First-principles data

MACE-MPA-0 (machine-learned potential) predicts that Cr<sub>4</sub>MgTe<sub>8</sub> (space group #166) has a unit-cell volume (hexagonal axes, 39 atoms) of 1072 Å³.
r2SCAN+rVV10 predicts that Hf<sub>4</sub>C<sub>3</sub> (space group #166) has a unit-cell volume (hexagonal axes) of 296.3 Å³ and a number of formula units Z of 3.
r2SCAN+rVV10 gives NiSi2 (space group Fm-3m) a unit-cell volume of 155.1 Å³ and a number of atoms in the cell of 12.
r2SCAN+rVV10 predicts that MgLi (space group #74) has a unit-cell volume (8 atoms) of 162.4 Å³.
r2SCAN+SOC gives AlV<sub>3</sub> (space group #123) a unit-cell volume of 54.99 Å³ and a number of formula units Z of 1.
r²SCAN gives Pu<sub>2</sub>NpN<sub>3</sub> (space group #71) a unit-cell volume (Z = 2) of 182.4 Å³ and a volume per atom of 15.20 Å³.
PBE+D3(BJ) gives MgZnO2 (space group R-3m) a unit-cell volume (hexagonal axes, 12 atoms) of 115.4 Å³.
LDA predicts that MgZr2In (space group Fm-3m) has a unit-cell volume of 328.8 Å³, a number of formula units Z of 4 and a volume per atom of 20.55 Å³.
GGA-PBE predicts that orthorhombic dinickel silicide has a unit-cell volume (Z = 4) of 132.5 Å³ and a volume per atom of 11.04 Å³.
r²SCAN predicts that PdNa<sub>2</sub>O<sub>2</sub> (space group #36) has a unit-cell volume of 257.7 Å³ and a number of formula units Z of 4.
rigid-ion Morse (force field) gives ilmenite magnesium titanate a unit-cell volume (hexagonal axes) of 317.0 Å³, a number of formula units Z of 6 and a volume per atom of 10.57 Å³.
GGA-PBEsol gives Sn<sub>2</sub>HgNa<sub>6</sub> (space group #12) a unit-cell volume of 509.4 Å³, a number of formula units Z of 2 and a volume per atom of 28.30 Å³.
r²SCAN gives ThCdF<sub>6</sub> (space group #11) a unit-cell volume (Z = 2) of 209.0 Å³ and a volume per atom of 13.06 Å³.
r2SCAN-L gives C49 zirconium disilicide a unit-cell volume of 201.7 Å³ and a number of atoms in the cell of 12.
PET-MAD-S 1.6 (machine-learned potential) predicts that Al<sub>2</sub>NP (space group #156) has a unit-cell volume (Z = 1) of 59.59 Å³.
PBEsol+D3(BJ) gives BiSbSe<sub>2</sub>Te (space group #160) a unit-cell volume (hexagonal axes) of 408.6 Å³ and a number of atoms in the cell of 15.
HSE06 predicts that Mg4AuCu2Al (space group C2/m) (remark: doubtful) has a unit-cell volume (Z = 2) of 273.5 Å³.
r2SCAN+U gives LiMn2O4 (space group C2/m) a unit-cell volume (28 atoms) of 282.0 Å³.
GGA-PBEsol gives LaPt4CuGa2 (space group R-3m) a unit-cell volume (hexagonal axes) of 409.3 Å³ and a number of formula units Z of 3.
r2SCAN+rVV10 gives VMgO<sub>3</sub> (space group #2) a unit-cell volume of 98.90 Å³ and a number of formula units Z of 2.
r²SCAN predicts that Al<sub>2</sub>Ti<sub>5</sub>C<sub>2</sub>N (space group #166) has a unit-cell volume (hexagonal axes, Z = 3) of 385.8 Å³.
rev-vdW-DF2 predicts that SnTe2 (space group P21/c) has a unit-cell volume (Z = 4) of 424.6 Å³.
r2SCAN+rVV10 predicts that monoclinic ordered Cs0.5Rb0.5SbSe2 (space group C2, #5) has a unit-cell volume of 603.8 Å³ and a number of atoms in the cell of 16.
GGA-PBEsol gives magnesium acetylide (MgC<sub>2</sub>) (space group #136) a unit-cell volume (Z = 2) of 75.57 Å³ and a volume per atom of 12.59 Å³.